Crystal & Space group & Functional & Result \\
\hline
InGa3As4 & P3m1 & PBEsol & volume of the conventional unit cell (16 atoms) 385.1 Å³; volume per atom 24.07 Å³ \\
CdAl4P4Se & R3m & PBEsol & volume of the conventional unit cell (hexagonal axes) 649.8 Å³; number of formula units Z 3; volume per atom 21.66 Å³ \\
MnP3O9 & Cc & r2SCAN+U & volume of the conventional unit cell 723.8 Å³; number of atoms in the cell 52 \\
FeB-type HfB & Pnma & r2SCAN & volume of the conventional unit cell (Z = 4) 103.3 Å³; volume per atom 12.91 Å³ \\
Br3LiSn & R3c, #161 & PBEsol & volume of the conventional unit cell (hexagonal axes) 849.3 Å³; number of atoms in the cell 30 \\
C18H14Cl2N2O2 & P-1, #2 & r2SCAN+rVV10 & volume of the conventional unit cell (Z = 2) 776.7 Å³ \\
CoCrTa2 & P4/mmm, #123 & r2SCAN & volume of the conventional unit cell 57.11 Å³; number of atoms in the cell 4 \\
As2S2Sb2SeTe3 & P-1, #2 & PET-OMat-S+D3(BJ) (machine-learned potential) & volume of the conventional unit cell 528.1 Å³; number of formula units Z 2; volume per atom 26.41 Å³ \\
In3TeS2 & P-3m1 & rev-vdW-DF2 & volume of the conventional unit cell (Z = 2) 306.2 Å³; volume per atom 25.51 Å³ \\
Li6Mn15O32 & P-1 & r2SCAN+U & volume of the conventional unit cell 542.2 Å³; number of formula units Z 1; volume per atom 10.23 Å³ \\
AlHoTi2 & R-3m, #166 & r2SCAN & volume of the conventional unit cell (hexagonal axes) 2464 Å³; number of formula units Z 30 \\
NiRuW & Cmmm, #65 & r2SCAN & volume of the conventional unit cell (12 atoms) 160.1 Å³ \\
Bi2CoY6 & P-62m, #189 & r2SCAN & volume of the conventional unit cell 253.0 Å³; number of atoms in the cell 9 \\
C3Hf2N3TaZr3 & P2/m, #10 & PBEsol & volume of the conventional unit cell 141.5 Å³; number of formula units Z 1 \\
Al3GaO8Ti & Cm, #8 & PBEsol & volume of the conventional unit cell 273.2 Å³; number of formula units Z 2; volume per atom 10.51 Å³ \\
BiCuH4 & R-3m, #166 & r2SCAN & volume of the conventional unit cell (hexagonal axes) 185.8 Å³; number of formula units Z 3 \\
CdAs2 & I4122 & r2SCAN & volume of the conventional unit cell 304.0 Å³; number of atoms in the cell 12 \\
Cr2MnO4 & F-43m, #216 & PBEsol & volume of the conventional unit cell (Z = 8) 585.9 Å³ \\
In8P3Sb5 & P3m1, #156 & PBEsol & volume of the conventional unit cell 496.3 Å³; number of formula units Z 1 \\
LaNbO4 & P-4m2, #115 & MACE-MPA-0 (machine-learned potential) & volume of the conventional unit cell 76.53 Å³; number of atoms in the cell 6 \\
CoTe12V3W2 & P3m1, #156 & r2SCAN & volume of the conventional unit cell 479.2 Å³; number of formula units Z 1 \\
F6K2Zr & P-31m, #162 & PBEsol & volume of the conventional unit cell (Z = 1) 163.1 Å³; volume per atom 18.12 Å³ \\
H4K2Pt & I4/mmm, #139 & MS2 & volume of the conventional unit cell (14 atoms) 255.2 Å³; volume per atom 18.23 Å³ \\
BiLaO6Sr2 & C2/m, #12 & r2SCAN & volume of the conventional unit cell 321.2 Å³; number of atoms in the cell 20 \\
CrMo2Si & Ama2, #40 & HSE06 & volume of the conventional unit cell (Z = 4) 213.4 Å³ \\
Cd2GeO4 & I-42d, #122 & MACE-MPA-0 (machine-learned potential) & volume of the conventional unit cell 422.0 Å³; number of formula units Z 4 \\
HgPb2Sn3Te6 & C2/m, #12 & PET-OMat-S (machine-learned potential) & volume of the conventional unit cell 797.0 Å³; number of atoms in the cell 24; volume per atom 33.21 Å³ \\
AlB2O6Sb & R-3, #148 & rev-vdW-DF2 & volume of the conventional unit cell (hexagonal axes) 301.2 Å³; number of atoms in the cell 30 \\
Te5W & Cmcm, #63 & vdW-DF-cx & volume of the conventional unit cell (Z = 4) 713.3 Å³ \\
L12 Pd3Ti & - & HSE06 & volume of the conventional unit cell (Z = 1) 58.64 Å³; volume per atom 14.66 Å³ \\
Ca4GeSe2Te3 & P1, #1 & r2SCAN & volume of the conventional unit cell 296.4 Å³; number of atoms in the cell 10 \\
CdS & R3m, #160 & r2SCAN & volume of the conventional unit cell (hexagonal axes, Z = 12) 609.4 Å³ \\